| Formula | Space group | Theory | Result |
|---|---|---|---|
| TlCs3Ge2O7 | C2/c | r2SCAN | average QTAIM charge of Cs 0.88 e; average QTAIM charge of Tl 1.53 e; average QTAIM charge of Ge 2.40 e; average QTAIM charge of O -1.28 e |
| Li2NaSb3S6 | C2/m | r2SCAN | average QTAIM charge of Na 0.86 e; average QTAIM charge of Li 0.91 e; average QTAIM charge of Sb 1.29 e; average QTAIM charge of S -1.09 e |
| Ir2Rh3Ba2B4 | Fmmm | r2SCAN | average QTAIM charge of Ba 1.25 e; average QTAIM charge of Rh -0.32 e; average QTAIM charge of Ir -0.64 e; average QTAIM charge of B -0.06 e |
| CaMg4Pt2 | P42/mnm | r2SCAN | average QTAIM charge of Ca 1.43 e; average QTAIM charge of Mg 1.43 e; average QTAIM charge of Pt -3.57 e |
| La5As4Br | I4/m | r²SCAN+rVV10 | average QTAIM charge of La 1.60 e; average QTAIM charge of As -1.77 e; average QTAIM charge of Br -0.89 e |
| CaLaNi10 | Pmmm | r2SCAN | average QTAIM charge of Ca 1.36 e; average QTAIM charge of La 1.44 e; average QTAIM charge of Ni -0.28 e |
| SnPdNiZr | F-43m | r2SCAN | average QTAIM charge of Zr 1.60 e; average QTAIM charge of Ni -0.63 e; average QTAIM charge of Pd -0.99 e; average QTAIM charge of Sn 0.01 e |
| SnBa2As2 | P4/mbm | r²SCAN+rVV10 | average QTAIM charge of Ba 1.23 e; average QTAIM charge of Sn -0.40 e; average QTAIM charge of As -1.03 e |